r²SCAN predicts that GdLi₃Sb₂ (P3̄m1, trigonal) has an energy above hull (E_hull) of 0.0 meV/atom, a cohesive energy per atom of 3.27 eV per atom, a mass density of 5.39 g cm⁻³ and a heat of formation with spin-orbit effects included of -0.964 eV per atom. r²SCAN gives BaNb3O7N (Cm) an energy above hull (E_hull) of 102 meV/atom, a cohesive energy per atom of 6.57 eV per atom and a mass density of 5.00 g cm⁻³. r2SCAN+rVV10 predicts that GaLa₃MnSe₇ (P6₃, hexagonal) has an energy above hull (E_hull) of 0.0 meV/atom, a cohesive energy per atom of 4.98 eV per atom and a mass density of 5.92 g cm⁻³. r2SCAN+rVV10 predicts that As₃ClHg₂ (C2/c, monoclinic) has an energy above hull (E_hull) of 0.0 meV/atom, a cohesive energy per atom of 2.28 eV per atom, a mass density of 7.41 g cm⁻³ and a heat of formation with spin-orbit effects included of -0.288 eV per atom. r2SCAN+rVV10 predicts that Ba₃PSb (P2₁/c, monoclinic) has an energy above hull (E_hull) of 29 meV/atom, a cohesive energy per atom of 3.85 eV per atom, a mass density of 4.75 g cm⁻³ and a heat of formation with spin-orbit effects included of -1.252 eV per atom. r²SCAN gives BiCuPdS₃ (P2₁2₁2₁, orthorhombic) an energy above hull (E_hull) of 0.0 meV/atom, a cohesive energy per atom of 3.63 eV per atom, a mass density of 6.45 g cm⁻³ and a heat of formation with spin-orbit effects included of -0.396 eV per atom. r2SCAN+rVV10 predicts that thorium nitride iodide (ThNI) (P4/nmm, tetragonal) has an energy above hull (E_hull) of 0.0 meV/atom, a cohesive energy per atom of 6.26 eV per atom, a mass density of 7.92 g cm⁻³ and a heat of formation with spin-orbit effects included of -2.049 eV per atom. r2SCAN+rVV10 predicts that At₃Hg (C2, monoclinic) has an energy above hull (E_hull) of 3 meV/atom, a mass density of 7.98 g cm⁻³ and a heat of formation with spin-orbit effects included of -0.123 eV per atom. r2SCAN+U gives RbCa2NpBr8 (P2/m) an energy above hull (E_hull) of 64 meV/atom and a mass density of 3.94 g cm⁻³. r²SCAN predicts that NaNbO₆Sr₃ (R3̄c, rhombohedral) has an energy above hull (E_hull) of 0.0 meV/atom, a cohesive energy per atom of 5.70 eV per atom and a mass density of 4.93 g cm⁻³. r2SCAN+rVV10 gives BrIRb (I4/mmm, tetragonal) an energy above hull (E_hull) of 21 meV/atom, a cohesive energy per atom of 2.57 eV per atom, a mass density of 3.82 g cm⁻³ and a heat of formation with spin-orbit effects included of -1.307 eV per atom. r²SCAN gives Sr3MoO6 (C2/m) an energy above hull (E_hull) of 32 meV/atom, a cohesive energy per atom of 5.65 eV per atom and a mass density of 5.10 g cm⁻³.